Computed values

r2SCAN with HSE06 band edges run on stannite Cu2ZnGeS4 (I-42m), F atom occupying a S lattice site (FS) finished: ε(+1/-1) − Ev = 0.85 eV, Ec − ε(+1/-1) = 0.79 eV
HSE06 run on amorphous O62.5Al25Hf12.5, Cr atom occupying an Al site (CrAl), arithmetic mean over sites (remark: this method failed its lab check; a learned potential made the glass) finished: ε(0/-1) − Ev = 3.89 eV, Ec − ε(0/-1) = 1.84 eV
DD-RSH-CAM run on Cd4Te3Se (Pmm2), interstitial H finished: ε(+1/-1) − Ev = 1.46 eV, Ec − ε(+1/-1) = 0.32 eV
HSE06 run on tetragonal Zn3BeTe4 (I-42m), F atom occupying a Te lattice site (FTe) finished: ε(+1/-1) − Ev = 1.42 eV, Ec − ε(+1/-1) = 1.36 eV, ε(-1/-2) − Ev = 2.24 eV, Ec − ε(-1/-2) = 0.55 eV, ε(-2/-3) − Ev = 2.66 eV, Ec − ε(-2/-3) = 0.12 eV